| Compound | Symmetry | System | Method | Remark | Result |
|---|---|---|---|---|---|
| silver manganese aluminum telluride (Ag2MnAlTe4) | I-4 | - | r²SCAN+rVV10 | - | magnetic moment 0.50 μB/atom |
| Im-3m Mo (110) grown on Pa-3 RuS2 (100) | - | - | r²SCAN+rVV10 | this method failed a lab check: work of separation | work of separation 3.17 J/m² |
| Pt3Ga7 intermetallic | Im-3m | - | DFT (r2SCAN) | - | shear modulus 55 GPa; Young's modulus 145 GPa |
| MgPdPt2O6 | Cmmm | Al on Mg's site, in equilibrium with the phases into which the crystal would decompose | r²SCAN with HSE06 band edges | further charges may be stable | formation energy with Fermi level in mid gap 2.22 eV |
| Al2SbAs | I-42d | Ge replacing As | the study of a defect (r²SCAN+rVV10, against HSE06's band edges) | - | defect's formation energy in mid-gap, under the growth that favours it 0.28 eV |
| Y6PtSe2S3(100) surface | C2/m | Y2SeS termination above Y2PtS | DFT (r2SCAN) | - | tensile surface stress averaged over directions 1.6 N/m |
| Zr23S32 | P1 | (001) surface, ending in Zr3S4 over 3 Zr and, on the other side, ending in Zr3S4 over Zr2S4 | DFT (r2SCAN) | - | mean surface energy 0.53 J/m²; mean tensile surface stress averaged over directions 2.3 N/m |
| thallium strontium plutonium chloride (Tl2SrPuCl8) | P2/m | - | r²SCAN+rVV10 | - | energy above hull 57 meV/atom; cohesive energy 3.74 eV/atom; density 4.94 g/cm³; formation energy with spin-orbit coupling -1.973 eV/atom |
| NdPtGa intermetallic | Pnma | (100) surface, Nd termination above Ga | DFT (r2SCAN) | - | surface energy 1.26 J/m2 |
| holmium platinum germanide (HoPtGe) | Pnma | - | DFT (r2SCAN) | - | reflectance (450 nm) 38 %; reflectance (550 nm) 44 %; reflectance (633 nm) 43 %; reflectance (650 nm) 43 % |
| SnSi3C2Ge2 | Fmm2 | (110) surface, 7.4 Å film | DFT (r2SCAN) | - | mean distance to the nearest neighbour 2.038 Å; distance between the film's outermost nuclei 7.410 Å; shortest distance between two atoms 1.788 Å |
| barium yttrium silver sulfide (BaYAgS3) | Cmcm | - | DFT (r2SCAN) | - | energy above hull 0.0 meV/atom; cohesive energy 4.89 eV/atom; density 4.87 g/cm³ |